Calculated properties

crystal & symmetry & method & result \\
\hline
cubic Sn$_{4}$GeC$_{3}$ & #215 & MACE-MPA-0 (machine-learned potential) & volume of the conventional unit cell (Z = 1) 153.5 Å³ \\
In2Ga7AlAs10 & P1 & r2SCAN+rVV10 & volume of the conventional unit cell 470.8 Å³; number of formula units Z 1 \\
monoclinic Zr$_{2}$Hf & #8 & r²SCAN & volume of the conventional unit cell (36 atoms) 816.5 Å³ \\
rhombohedral PbBrI & #160 & rev-vdW-DF2 & volume of the conventional unit cell (hexagonal axes) 351.3 Å³; number of formula units Z 3 \\
monoclinic NbMnLi$_{3}$O$_{6}$ & #5 & r2SCAN+U & volume of the conventional unit cell 215.6 Å³; number of formula units Z 2 \\
Heusler SnMnNi$_{2}$ & - & PBE & volume of the conventional unit cell 222.4 Å³; number of formula units Z 4; volume per atom 13.90 Å³ \\
cubic ZrRb$_{2}$Br$_{6}$ & #225 & LDA & volume of the conventional unit cell 1087 Å³; number of formula units Z 4 \\
monoclinic LaO$_{2}$ & #12 & PBEsol & volume of the conventional unit cell 181.1 Å³; number of atoms in the cell 12 \\